Simulation summary

* Cs3Bi2Cl9 (space group P-3m1): r2SCAN+rVV10 powder SHG coefficient 0.00 pm/V, max. d_SHG (all polarizations parallel) 0.00 pm/V
* AgAlTeSe (space group Cc): r2SCAN meta-GGA powder SHG coefficient 23.8 pm/V, max. d_SHG (all polarizations parallel) 42.9 pm/V, nonlinear optical Miller delta δM 0.115 pm/V
* LiBaAs (lithium barium arsenide) (space group P-6m2, no. 187): r2SCAN meta-GGA powder SHG coefficient 31.7 pm/V, max. d_SHG (all polarizations parallel) 46.0 pm/V, nonlinear optical Miller delta δM 0.089 pm/V
* BaSr3Zr4O12 (space group Pm): r2SCAN meta-GGA powder SHG coefficient 0.29 pm/V, max. d_SHG (all polarizations parallel) 0.52 pm/V, nonlinear optical Miller delta δM 0.008 pm/V
* CaMgNiH4 (calcium magnesium nickel hydride) (space group P213, no. 198): r2SCAN meta-GGA powder SHG coefficient 17.2 pm/V, max. d_SHG (all polarizations parallel) 23.6 pm/V, refractive index 2.546, nonlinear optical Miller delta δM 0.105 pm/V
* potassium calcium carbonate fluoride (space group P-6m2, no. 187): r2SCAN meta-GGA powder SHG coefficient 1.61 pm/V, max. d_SHG (all polarizations parallel) 2.33 pm/V, nonlinear optical Miller delta δM 0.682 pm/V
* Pb7Br2F12 (space group P-6, no. 174): r2SCAN meta-GGA powder SHG coefficient 0.33 pm/V, max. d_SHG (all polarizations parallel) 0.48 pm/V, nonlinear optical Miller delta δM 0.014 pm/V
* strontium aluminate (space group P6122, no. 178): r2SCAN meta-GGA powder SHG coefficient 0.00 pm/V, max. d_SHG (all polarizations parallel) 0.00 pm/V
* ordered W0.25Mo0.75Se2 (space group P-6m2, no. 187): r2SCAN meta-GGA powder SHG coefficient 4.14 pm/V, max. d_SHG (all polarizations parallel) 6.00 pm/V, nonlinear optical Miller delta δM 0.003 pm/V
* Cu2CdSiSe4 (space group I-42m, no. 121): r2SCAN meta-GGA powder SHG coefficient 33.2 pm/V, max. d_SHG (all polarizations parallel) 45.4 pm/V, nonlinear optical Miller delta δM 0.079 pm/V
* Hf3O3N2 (space group Cm): r2SCAN meta-GGA powder SHG coefficient 4.00 pm/V, max. d_SHG (all polarizations parallel) 6.10 pm/V, nonlinear optical Miller delta δM 0.061 pm/V
* SrGaSbO (space group P63mc, no. 186): r2SCAN meta-GGA powder SHG coefficient 7.40 pm/V, max. d_SHG (all polarizations parallel) 8.84 pm/V, nonlinear optical Miller delta δM 0.021 pm/V